First-principles data

- Ca2Ni4GeP3 [#115]: r2SCAN NN Ni–P separation 2.27 Å, NN Ni–Ge separation 2.32 Å, NN Ca–P separation 3.00 Å
- Ba2GeTe2S2 [P21/m], holes: r²SCAN + SOC (remark: The undoped crystal's own electrons and holes change the coefficient by 10 μV/K or more up to 10¹⁸ per cm³ at 900 K, and the second set's often at heavier doping and lower temperature too. Those values hang on the gap, and on giving electrons and holes the same relaxation time. r2SCAN usually makes a gap too narrow. HSE06 gives these bands a gap of 1.49 eV) thermoelectric power (TEP) at 900 K with doping of 1e+18 per cubic centimetre 574 μV K⁻¹, thermoelectric power (TEP) at 900 K with doping of 1e+19 per cubic centimetre 400 μV K⁻¹, thermoelectric power (TEP) at 900 K with doping of 1e+20 per cubic centimetre 212 μV K⁻¹, thermoelectric power (TEP) at 900 K with doping of 1e+21 per cubic centimetre 69 μV K⁻¹
- SnBr2I2 [#15], under 2 GPa: r²SCAN0 calculated band-gap energy 3.7 eV
- LiSrSnN [#107]: r2SCAN mean net atomic charge of Li from Bader analysis 0.86 e, mean net atomic charge of Sr from Bader analysis 1.42 e, mean net atomic charge of Sn from Bader analysis -0.46 e, mean net atomic charge of N from Bader analysis -1.82 e
- Pd2AgZn5 [#139]: r2SCAN average volume of palladium atoms by Bader partitioning 17.2 Å3, average volume of silver atoms by Bader partitioning 17.6 Å3, average volume of zinc atoms by Bader partitioning 12.7 Å3
- ordered W0.5Mo0.5Ge0.5Si1.5 [#99], under biaxial strain of +0.75% in the (001) plane: PBEsol D(E) averaged from about 0.2 eV below to about 0.2 eV above E_F 0.100 states/eV per atom, strain energy E_s 2.272 meV per atom, average of the two in-plane principal stresses (tension taken as positive) 3.608 GPa
- ordered Si0.75Sn0.25 [#221]: rev-vdW-DF2 calculated band-gap energy 0.0 eV
- K6MnTe4 [P63mc]: r²SCAN+rVV10 net magnetization 0.0 μ_B/atom
- HfTe5 (hafnium pentatelluride) [#63], (021) slab, terminated by half a plane of Te, with half a plane of Te and Te beneath: r²SCAN+rVV10 change in distance of the outermost Te atoms from the slab midplane on relaxation -0.25 Å
- ScBeCF [#186]: AFQMC on cohesion (with the RPA's size correction) cohesive energy from auxiliary-field quantum Monte Carlo 5.59 eV/atom, relative correlation contribution to the cohesive energy 30 %
- InGa2F9 [#150]: r2SCAN (remark: signs depend on the cell's orientation) piezoelectric stress constant (e11) 0.31 C/m2, piezoelectric stress constant (e14) -0.25 C/m2
- Hf4Rh5Pt [#12]: r2SCAN stiffness coefficient c11 303 GPa, stiffness coefficient c12 158 GPa, stiffness coefficient c13 146 GPa, stiffness coefficient c22 291 GPa, stiffness coefficient c23 177 GPa, stiffness coefficient c33 313 GPa